Computed values

Task: estimate the DFT (r2SCAN) result for trigonal AuIr$_2$Mg$_6$ (P-3m1, No. 164).
Answer: compression modulus 89 GPa

Task: estimate the DFT (r2SCAN) result for rhombohedral Al$_3$Ni$_2$Y$_3$O$_{12}$ (R-3, No. 148).
Answer: compression modulus 177 GPa

Task: estimate the DFT (r2SCAN) result for orthorhombic RhRuNiV (Pmmm, No. 47).
Answer: compression modulus 273 GPa

Task: estimate the r2SCAN+U result for triclinic TaMnCa$_2$O$_6$ (P-1, No. 2).
Answer: compression modulus 164 GPa

Q: What does r2SCAN+U give for rhombohedral WTl$_3$F$_7$ (R3m, No. 160)?
A: The compression modulus is 32 GPa.

Task: estimate the PET-OMAD-S (machine-learned potential) result for tetragonal NbZrSe$_4$ (I-4m2, No. 119).
Answer: compression modulus 56 GPa

Q: What does DFT (r2SCAN) give for tetragonal Ir$_2$CeB$_2$C (I4/mmm, No. 139)?
A: The compression modulus is 238 GPa.

Q: What does DFT (r2SCAN) give for cubic lutetium oxide (Lu$_2$O$_3$) (Ia-3, No. 206)?
A: The compression modulus is 163 GPa.
When Lu2O3 (Ia-3) is measured, the bulk modulus is 139.74 GPa (Mn2O3 type, polycrystal, 293 K, adiabatic, 96% dense, resonance).

Task: estimate the DFT (PBEsol) result for monoclinic dinickel germanide (Ni$_2$Ge) (P2$_1$/m, No. 11).
Answer: compression modulus 175 GPa

Task: estimate the DFT (r2SCAN) result for orthorhombic GaRh$_6$V$_5$ (Immm, No. 71).
Answer: compression modulus 227 GPa

Q: What does PET-OMat-S+D3(BJ) (machine-learned potential) give for In3Se2S (P3m1) (at 3 GPa)?
A: The compression modulus is 48 GPa.

Q: What does DFT (r2SCAN) give for orthorhombic Ir$_2$Ti (Cmmm, No. 65)?
A: The compression modulus is 287 GPa.

Q: What does DFT-LDA give for tetragonal Al$_2$GaPAs$_2$ (I-4m2, No. 119)?
A: The compression modulus is 81 GPa.

Task: estimate the PET-OMAD, Reuss's bound at 300 K, on a structure that the potential relaxed and DFT didn't result for face-centered cubic silver.
Answer: compression modulus 107 GPa
As measured, it has a bulk modulus of 100.7 GPa (300 K).

Task: estimate the DFT (r2SCAN) result for NdCoAl4 (No. 51).
Answer: compression modulus 98 GPa

Task: estimate the DFT (r2SCAN) result for monoclinic InAl$_3$P$_4$ (Cm, No. 8).
Answer: compression modulus 85 GPa